Calculated properties

## AgAu2Sn in Pmm2
GGA-PBEsol results
unit cell volume: 146.9 Å³
number of formula units Z: 2

## Ta3W in P2/m
r²SCAN results
volume of the conventional unit cell: 69.60 Å³
number of formula units Z: 1

## K2MgWO2(PO4)2 in P1
r²SCAN results
conventional cell volume: 904.3 Å³
number of formula units Z: 4

## MnTa2Se6 in C2/m
r2SCAN+rVV10 results
volume of the conventional unit cell (Z = 2): 397.4 Å³
volume per atom: 22.08 Å³

## Zn5SSe2Te2 in R3m
GGA-PBE results
unit cell volume (hexagonal axes): 756.6 Å³
number of formula units Z: 3
volume per atom: 25.22 Å³

## Ta3Nb5Co8 in Cm
r²SCAN results
cell volume: 452.4 Å³
number of atoms in the cell: 32

## Nb3TeCl7 in P3m1
SevenNet-l3i5+D3(BJ) (machine-learned potential) results
unit-cell volume: 265.3 Å³
number of formula units Z: 1
volume per atom: 24.12 Å³

## Ge4SSeTe2 in C2/m
LDA results
conventional cell volume: 359.9 Å³
number of atoms in the cell: 16

## Hg2Zn3Te5 in C2
r2SCAN+rVV10 results
cell volume V: 610.2 Å³
number of formula units Z: 2
volume per atom: 30.51 Å³

## Hf5Mo in Cmmm
SevenNet-0 (machine-learned potential) results
unit cell volume: 252.8 Å³
number of formula units Z: 2

## Ca3MnGa3Ge2 in P-62m
r²SCAN results
unit cell volume: 186.8 Å³
number of formula units Z: 1

## InGa3N3As in Cm
GGA-PBEsol results
cell volume V (16 atoms): 238.6 Å³

## Sc2CF2 in R-3m
HSE06+D3(BJ) results
cell volume V (hexagonal axes, 15 atoms): 190.3 Å³
volume per atom: 12.68 Å³

## YIn2Ga2N5 in Immm
MACE-MPA-0 (machine-learned potential) results
unit cell volume: 241.2 Å³
number of atoms in the cell: 20
volume per atom: 12.06 Å³

## RbMgBi in P4/nmm
r²SCAN results
volume of the conventional unit cell (6 atoms): 216.0 Å³

## Zr4InO2S in P-6m2
LDA results
conventional cell volume (Z = 1): 121.9 Å³

## Sc2TiIn in P4/mmm
HSE06 results
unit cell volume (Z = 1): 86.51 Å³

## SrCa2BiN3 in C2/m
r²SCAN results
conventional cell volume (Z = 20): 3025 Å³

## Sc2In2AlN5 in R3m
PET-OMAD-S+D3(BJ) (machine-learned potential) results
unit cell volume (hexagonal axes): 326.6 Å³
number of formula units Z: 3
volume per atom: 10.89 Å³

## C14H10Br2Cu2N4 in C2/c
r2SCAN+rVV10 results
unit cell volume (128 atoms): 1516 Å³

## gallium(III) arsenide in P63/mmc
GGA-PBEsol results
unit cell volume (Z = 2): 75.69 Å³

## Hf2Zr2Se4Te3S in Cm
r2SCAN+D3(BJ) results
cell volume (24 atoms): 652.7 Å³

## Cd2Hg2ZnTe5 in I-4m2
r²SCAN results
unit cell volume: 678.9 Å³
number of formula units Z: 2

## ReRh in Pmma
r²SCAN results
volume of the conventional unit cell: 56.12 Å³
number of formula units Z: 2

## Zn2CdS3 in Cmc21
Stillinger-Weber (force field) results
cell volume: 512.4 Å³
number of atoms in the cell: 24
volume per atom: 21.35 Å³

## LaTiO3 in R-3c
r2SCAN+U results
volume of the unit cell (hexagonal axes): 375.3 Å³
number of atoms in the cell: 30

## CaNiCo2O6 in C2/m
r2SCAN+rVV10 results
unit cell volume: 218.0 Å³
number of atoms in the cell: 20

## SrRhN in P42/mmc
r²SCAN results
conventional cell volume: 110.3 Å³
number of atoms in the cell: 6

## Au2Ga2S3Te in C2
PBEsol+D3(BJ) results
cell volume: 351.2 Å³
number of formula units Z: 2
volume per atom: 21.95 Å³

## titanium monotelluride in P4/nmm
rVV10 results
unit cell volume (Z = 2): 94.00 Å³

## α-InCl in P213
vdW-DF2 results
cell volume (64 atoms): 2225 Å³
volume per atom: 34.77 Å³

## niobium metal in Fddd
GFN1-xTB (tight binding) results
cell volume (8 atoms): 157.7 Å³